DFT results

Formula & Symmetry & Method & Energy spacing of the two uppermost valence bands [eV] \\
\hline
Sc₃Na₃GeO₈ & R3̄m & DFT-r2SCAN & 0.00 \\
PbSn3Cl8 & Pm-3m & r2SCAN+rVV10 & 0.00 \\